Formula; Symmetry; Method; Remark; Pugh ratio (K/G); Compressional wave velocity [km s⁻¹]; Transverse acoustic velocity [km s⁻¹]; Average acoustic velocity [km s⁻¹]; T_D [K]; κ_min [W m⁻¹ K⁻¹]
tetragonal TlCuSe; P4/nmm, tetragonal; r2SCAN+rVV10; -; 4.79; 2.29; 0.93; 1.05; 111; 0.29
monoclinic Ga2TeSeS; Cc, monoclinic; r2SCAN+rVV10; -; 1.74; 3.55; 2.03; 2.25; 227; 0.48
orthorhombic Pd3Cu3Au2; Pmmm, orthorhombic; r2SCAN meta-GGA; metallic, and in good metals electrons carry most of the heat; 3.59; 4.20; 1.89; 2.13; 261; 0.75
orthorhombic YbPdIn4; Cmcm, orthorhombic; r2SCAN meta-GGA; metallic, and in good metals electrons carry most of the heat; 2.46; 3.40; 1.74; 1.95; 204; 0.47